DFT results

According to r²SCAN+rVV10, NaHgBi2 [#123] has an enthalpy of formation of -0.13 eV atom⁻¹.